Computed values

Crystal; Symmetry; System; Functional; Longest distance from Bi to its first shell of neighbours [Å]; Strain normal to the (001) plane [%]
monoclinic BaSrBi4O12; C2/m, no. 12; biaxial ε∥ = -1.6%, (001) plane; DFT-r2SCAN; 2.128; 1.742